According to r²SCAN, monoclinic MgHgS₂ [Cm, monoclinic] has a cell volume V of 177.3 Å³ and a number of atoms in the cell of 8. According to GGA-PBE, trigonal YScN₂ [P3m1, trigonal] has a volume of the conventional unit cell of 157.2 Å³, a number of atoms in the cell of 12 and a volume per atom of 13.10 Å³.